Within r²SCAN+rVV10, Tl2MgTe2 (Ibam) is found to have an average net Bader charge per Tl atom of 0.43 e, an average net Bader charge per Mg atom of 1.59 e and an average net Bader charge per Te atom of -1.23 e. Within r²SCAN+rVV10 with HSE06 band edges, the SrF2(110) (Fm-3m)/BaSrTi2O6(110) (I4mm) [perovskite (100)] heterointerface, coincidence cell 2 is found to have a valence band discontinuity ΔEv (positive if higher in SrF2) of -2.55 eV and a conduction band discontinuity ΔEc (positive if higher in SrF2) of 3.21 eV. MgPt5P (P4/mmm) was studied in r²SCAN, where its avg. Bader vol. (Mg) equals 5.0 Å³, its avg. Bader vol. (Pt) equals 18.1 Å³ and its avg. Bader vol. (P) equals 10.8 Å³. Within r²SCAN, InNb3O9 (P2_1) is found to have a K0 of 92 GPa.